compound	space group	functional	result
Ba3GaZn	Amm2, orthorhombic	rev-vdW-DF2	volume of the unit cell 388.2 Å³; number of formula units Z 2
Ba2In3Sr2	R-3m, rhombohedral	DFT-r2SCAN	unit cell volume (hexagonal axes) 857.2 Å³; number of formula units Z 3
Cd2S2SeZn	Imm2, orthorhombic	DFT-PBEsol	cell volume V (12 atoms) 285.7 Å³; volume per atom 23.81 Å³
Cd4STe3	R3m, rhombohedral	DFT (LDA)	volume of the unit cell (hexagonal axes, 24 atoms) 747.0 Å³; volume per atom 31.13 Å³